cobalt chromium telluride (CoCrTe) (#216) by DFT (PBEsol) → magnetic moment per formula unit 3.0 μB
sodium strontium antimonide (NaSrSb) (#216) by r2SCAN meta-GGA → magnetic moment 0.00 μB per formula unit
Tc₄Os₄CN (#166) by r2SCAN meta-GGA → net moment 0.00 μB per formula unit
lanthanum zinc oxide (La₂ZnO₄) (#64) by HSEsol → magnetic moment 0.00 μB/formula unit
iron cobalt boride (Fe₃CoB₃) (#62) by r2SCAN meta-GGA → magnetic moment 6.97 μB/formula unit
silver bismuth selenide (Ag₃BiSe₄) (#14) by r2SCANh → net moment 0.00 μB/formula unit
europium gold antimonide (EuAuSb) (#194) by revPBE → net moment 7.0 μB per formula unit
intermetallic PdPb₂ (#164) by r2SCAN meta-GGA → net magnetic moment 0.00 μB per formula unit
calcium indium phosphide (CaIn₂P₂) (#194) by r2SCAN+rVV10 → magnetic moment per formula unit 0.00 μB
intermetallic MnFeCo₄Ga₂ (#160) by r2SCAN meta-GGA (remark: another spin order may be lower) → total spin moment 9.95 μB per formula unit
lithium titanium oxide (Li₂Ti₄O₉) (#165) by r2SCAN+rVV10 → magnetic moment 0.00 μB/formula unit
lithium aluminum boride (LiAl₂B₆) (#166) by DFT (PBE) → net moment per formula unit 0.00 μB
bismuth metasilicate (#39) by r2SCAN meta-GGA → net magnetic moment 0.00 μB per formula unit
lithium copper oxide (LiCu₅O₈) (#119) by r2SCAN meta-GGA → magnetic moment 0.00 μB per formula unit
intermetallic MnPt₂Al₄ (#166) by DFT-LDA (remark: other calculations of this phase find no net moment) → net moment 1.76 μB/formula unit
intermetallic W₅Re₁₂Mn₁₂ (#160) by DFT (PBE) (remark: another spin order may be lower) → total spin moment per formula unit 0.61 μB